DFT results

Compound	Symmetry	Theory	Conventional cell volume [Å³]	Number of formula units Z	Volume per atom [Å³]
Mg2Ge2As3P	C2	DFT-PBEsol	383.6	2	23.97